First-principles data

Within PET-OMat-S (machine-learned potential), Ca2Sb [I4/mmm] is found to have a volume of the conventional unit cell (Z = 4) of 384.2 Å³.

Within PET-MAD-S 1.6 (machine-learned potential), Sr2Pd [Pnma] is found to have a unit cell volume (12 atoms) of 385.4 Å³ and a volume per atom of 32.12 Å³.